{"formula": "Zn₂FeHf", "sg": "Cmcm", "xc": "r2SCAN meta-GGA", "absolute local spin moment on Hf including SOC [μB]": 0.25, "absolute local spin moment on Fe including SOC [μB]": 2.56, "total spin magnetization with SOC [μB per formula unit]": 1.98}
{"formula": "monoclinic wolframite-type CuWO4", "sg": "P2/c", "xc": "r2SCAN meta-GGA", "absolute local spin moment on Cu including SOC [μB]": 0.68}
{"formula": "PtCuLa₂O₆", "sg": "P2₁/c", "xc": "r2SCAN meta-GGA", "absolute local spin moment on Cu including SOC [μB]": 0.63, "total spin magnetization with SOC [μB per formula unit]": 0.98}
{"formula": "PdFe₂Hf₃", "sg": "P4/mmm", "xc": "r2SCAN meta-GGA", "absolute local spin moment on Fe including SOC [μB]": 1.53, "total spin magnetization with SOC [μB per formula unit]": 1.53}
{"formula": "NpMnKO₆", "sg": "P312", "xc": "r2SCAN meta-GGA", "absolute local spin moment on Mn including SOC [μB]": 2.42}
{"formula": "Pt₃Co₂Ti₄", "sg": "P3̄m1", "xc": "r2SCAN meta-GGA", "absolute local spin moment on Co including SOC [μB]": 1.75, "total spin magnetization with SOC [μB per formula unit]": 3.78}
{"formula": "Ni6Pd2Pt", "sg": "P42/mnm", "xc": "r2SCAN meta-GGA", "absolute local spin moment on Ni including SOC [μB]": 0.90, "absolute local spin moment on Pd including SOC [μB]": 0.27, "absolute local spin moment on Pt including SOC [μB]": 0.31, "total spin magnetization with SOC [μB per formula unit]": 5.75}
{"formula": "PaFeCsO₅", "sg": "C2/c", "xc": "r2SCAN+U", "absolute local spin moment on Fe including SOC [μB]": 3.18}
{"formula": "LiGdW2O8", "sg": "P2/c", "xc": "r2SCAN meta-GGA", "absolute local spin moment on Gd including SOC [μB]": 6.82}
{"formula": "NaPuC₂O₆", "sg": "Pmc2₁", "xc": "r2SCAN meta-GGA", "absolute local spin moment on Pu including SOC [μB]": 4.36}
{"formula": "Cm(OH)₂F", "sg": "P2₁/m", "xc": "r2SCAN meta-GGA", "size of the spin moment μ_S per curium atom with spin-orbit interaction included [μB]": 6.35}
{"formula": "Ti₃MnTe₆", "sg": "R3̄", "xc": "r2SCAN meta-GGA", "absolute local spin moment on Mn including SOC [μB]": 4.25, "absolute local spin moment on Ti including SOC [μB]": 0.54, "total spin magnetization with SOC [μB per formula unit]": 2.86}
{"formula": "PuLi₂Na₃O₆", "sg": "C2/m", "xc": "r2SCAN+U", "absolute local spin moment on Pu including SOC [μB]": 1.15, "total spin magnetization with SOC [μB per formula unit]": 0.97}
{"formula": "Sr2CeNpN4", "sg": "P2/m", "xc": "r2SCAN meta-GGA", "absolute local spin moment on Np including SOC [μB]": 2.47, "total spin magnetization with SOC [μB per formula unit]": 2.84}
{"formula": "Mn₂PbKBr₈", "sg": "P3̄", "xc": "r2SCAN+U+rVV10", "absolute local spin moment on Mn including SOC [μB]": 4.31, "total spin magnetization with SOC [μB per formula unit]": 9.02}
{"formula": "NpPbK₂Cl₈", "sg": "P2/m", "xc": "r2SCAN+rVV10", "absolute local spin moment on Np including SOC [μB]": 2.77, "total spin magnetization with SOC [μB per formula unit]": 2.88}
{"formula": "SnCoF₆", "sg": "R3̄", "xc": "r2SCAN+U", "absolute local spin moment on Co including SOC [μB]": 2.66}
{"formula": "Pu₃SeBr₇", "sg": "P3m1", "xc": "r2SCAN+rVV10", "absolute local spin moment on Pu including SOC [μB]": 4.62, "total spin magnetization with SOC [μB per formula unit]": 14.57}
{"formula": "PuNaK₂F₆", "sg": "P2₁/c", "xc": "r2SCAN meta-GGA", "absolute local spin moment on Pu including SOC [μB]": 4.22, "total spin magnetization with SOC [μB per formula unit]": 4.86}
{"formula": "PdHfF6", "sg": "R-3", "xc": "r2SCAN meta-GGA", "absolute local spin moment on Pd including SOC [μB]": 1.46}
{"formula": "Am₃PbI₈", "sg": "P3m1", "xc": "r2SCAN+rVV10", "absolute local spin moment on Am including SOC [μB]": 6.53, "total spin magnetization with SOC [μB per formula unit]": 20.54}
{"formula": "Bi4CoFe3O12", "sg": "P1", "xc": "r2SCAN+U", "absolute local spin moment on Co including SOC [μB]": 2.74, "absolute local spin moment on Fe including SOC [μB]": 3.75}
{"formula": "NpCe₂Na₃Te₆", "sg": "C2/m", "xc": "r2SCAN+rVV10", "absolute local spin moment on Ce including SOC [μB]": 1.05, "absolute local spin moment on Np including SOC [μB]": 3.68, "total spin magnetization with SOC [μB per formula unit]": 5.87}
{"formula": "Y₃Cu₂CmO₈", "sg": "P4mm", "xc": "r2SCAN+U", "absolute local spin moment on Cu including SOC [μB]": 0.56, "size of the spin moment μ_S per curium atom with spin-orbit interaction included [μB]": 6.12}
{"formula": "NaPu(PO4)2", "sg": "C2/m", "xc": "r2SCAN+U", "absolute local spin moment on Pu including SOC [μB]": 2.66, "total spin magnetization with SOC [μB per formula unit]": 2.86}
{"formula": "Rb3NaIrO6", "sg": "R-3c", "xc": "r2SCAN meta-GGA", "absolute local spin moment on Ir including SOC [μB]": 0.27}
{"formula": "ordered Na₁.₅Li₀.₅NpSe₃", "sg": "C2/m", "xc": "r2SCAN+rVV10", "absolute local spin moment on Np including SOC [μB]": 2.87}
{"formula": "KLaPuBr6", "sg": "P-31c", "xc": "r2SCAN+U", "absolute local spin moment on Pu including SOC [μB]": 5.35, "total spin magnetization with SOC [μB per formula unit]": 5.86}
{"formula": "Pt₃TcPu₂Si₄", "sg": "P4̄m2", "xc": "r2SCAN meta-GGA", "absolute local spin moment on Pu including SOC [μB]": 4.65}
{"formula": "Co₂NiTe₄", "sg": "C2/m", "xc": "r2SCAN meta-GGA", "absolute local spin moment on Ni including SOC [μB]": 0.48, "absolute local spin moment on Co including SOC [μB]": 0.33}
{"formula": "CrN6H18I7", "sg": "C2/m", "xc": "r2SCAN+U+rVV10", "absolute local spin moment on Cr including SOC [μB]": 2.55, "total spin magnetization with SOC [μB per formula unit]": 3.00}
{"formula": "FeTaP₂", "sg": "Pnma", "xc": "r2SCAN meta-GGA", "absolute local spin moment on Fe including SOC [μB]": 2.00, "total spin magnetization with SOC [μB per formula unit]": 1.89}